1. PbSnMgSe₃ (#11): SevenNet-0 (machine-learned potential) cell volume V (Z = 2) 360.9 Å³, volume per atom 30.08 Å³